{"compound": "Li4Pd", "space_group": "Immm", "method": "PBEsol", "formation enthalpy [eV/atom]": -0.2}
{"compound": "SbAuNiSn", "space_group": "P3m1", "method": "HSE06", "formation enthalpy [eV/atom]": -0.2}
{"compound": "Ti2Na2As2O", "space_group": "I4/mmm", "method": "MS2", "formation enthalpy [eV/atom]": -1.3}
{"compound": "Al2BeSe4", "space_group": "I-4", "method": "WC", "remark": "doubtful: it includes the strain energy of another functional's geometry", "formation enthalpy [eV/atom]": -0.8}
{"compound": "C10H8HgI2N2S2", "space_group": "C2/c", "method": "r2SCAN+rVV10", "formation enthalpy [eV/atom]": 0.0}
{"compound": "Zr2HfSe6", "space_group": "P-31m", "method": "r2SCAN+D3(BJ)", "formation enthalpy [eV/atom]": -1.6}
{"compound": "FeCo3Rh4Si4", "space_group": "Pm", "method": "PBEsol", "formation enthalpy [eV/atom]": -0.6}
{"compound": "Ru2TiSc", "space_group": "P4/mmm", "method": "r2SCAN", "formation enthalpy [eV/atom]": -0.7}
{"compound": "MgZr2Co2", "space_group": "P4/mbm", "method": "r2SCAN", "formation enthalpy [eV/atom]": -0.1}
{"compound": "VRbBr3", "space_group": "P63/mmc", "method": "r2SCAN+U+rVV10", "formation enthalpy [eV/atom]": -1.6}
{"compound": "MgAgLaTe3", "space_group": "P21/m", "method": "r2SCAN+rVV10", "formation enthalpy [eV/atom]": -1.1}
{"compound": "Mg0.714Zn0.286V2O6", "space_group": "C2/m", "system": "random alloy", "method": "r2SCAN", "formation enthalpy [eV/atom]": -2.6}
{"compound": "SrSO4", "space_group": "I41/amd", "method": "r2SCAN", "formation enthalpy [eV/atom]": -2.4, "experiment": "SrSO4 (Pnma): formation enthalpy = -330.9 kcal/mol"}
{"compound": "CoScSi", "space_group": "Pnma", "method": "r2SCAN", "formation enthalpy [eV/atom]": -0.8}
{"compound": "Cd2Zn3S2Te3", "space_group": "R3m", "method": "PET-OMat-S+D3(BJ) (machine-learned potential)", "formation enthalpy [eV/atom]": -0.5}
{"compound": "SnSr6SiO2", "space_group": "P4/mmm", "system": "2 + 2 superlattice", "method": "PBEsol", "formation enthalpy [eV/atom]": -1.5}